| crystal | symmetry | method | unit-cell volume [Å³] | number of formula units Z | volume per atom [Å³] |
|---|---|---|---|---|---|
| Sc$_3$CoCu$_2$ | No. 123 | r²SCAN | 98.97 | 1 | 16.50 |